{"compound": "Ga in place of Ge or Si at the interface of SiO2 on Si0.75Ge0.25(001)", "system": "1.66×10¹⁴ per cm²", "method": "HSE06", "remark": "a nearly equal site gives another shift; energies inside the insulator are largely the cost of charging the slab; an idealized interface; this method failed its lab check", "dopant energy on the Si sublattice deep inside Si0.75Ge0.25, relative to the primary interface site [eV]": 0.08, "relative energy (substituting for Ge in atomic layer 3 of Si0.75Ge0.25, vs. main interface site) [eV]": 0.03, "relative energy (substituting for Si in atomic layer 3 of Si0.75Ge0.25, vs. main interface site) [eV]": 0.00}
{"compound": "Si0.75Ge0.25/Si(001) heterojunction with Pb on an interfacial Ge or Si site", "system": "areal density 1.69 × 10¹⁴ cm⁻²", "method": "r²SCAN", "remark": "the alloy is an ordered stand-in", "energy of the substitutional solute deep inside the Si region, relative to the primary interface site [eV]": 0.03, "energy for Si-site substitution in the sixth atomic plane of Si with respect to the main interfacial site [eV]": 0.03, "ΔE (substituting for Si in Si atomic layer 3, relative to the main interface site) [eV]": 0.00, "E_rel (substitutional, Si atomic layer 2, main interface site = 0) [eV]": 0.00, "energy on the substitutional site in the first atomic layer of Si relative to the main interface site [eV]": 0.04, "ΔE vs. main interface site (Si site, Si0.75Ge0.25 atomic layer 1) [eV]": 0.01}
{"compound": "interstitial Cu at the Al0.25Ga0.75As/GaAs(001) interface", "system": "areal density 1.56 × 10¹⁴ cm⁻²", "method": "HSE06", "ΔE (main interface site → interstitial site in bulk GaAs) [eV]": 0.09, "energy change on moving from the main interface site to an interstitial site in the interface [eV]": 0.00, "ΔE (main interface site → interstitial site in bulk Al0.25Ga0.75As) [eV]": 0.00}
{"compound": "WSi2(110)/Si(001) interface with Se substituted for Si", "system": "areal density 1.12 × 10¹⁴ cm⁻²", "method": "HSE06", "remark": "an idealized interface; the same calculation in r2SCAN failed its lab check", "energy of the substitutional solute deep inside the Si region, relative to the primary interface site [eV]": 2.02, "ΔE (substituting for Si in Si atomic layer 3, relative to the main interface site) [eV]": 0.51, "energy on the substitutional site in the first atomic layer of Si relative to the main interface site [eV]": 0.00, "dopant energy on the Si sublattice deep inside WSi2, relative to the primary interface site [eV]": 2.80}